DFT results

With HSE, we obtain for In1 N4 Sc1 Y2 (C2) an energy difference ΔE with respect to the Pmmm ordered configuration of -18.11 meV atom⁻¹.